Computed values

According to HSE06 hybrid DFT, monoclinic W2MoCrN4 (space group Cm) (remark: another spin order may be lower) has a total spin moment per formula unit of 2.86 μB.